Computed values

1. Mn₃Se₄ [P6₃/m]: SCAN+rVV10 electronic density of states near the Fermi level (within about 0.4 eV) 0.602 states/eV per atom, near-E_F spin polarization -8.33 %, maximum site-projected spin moment 3.537 μB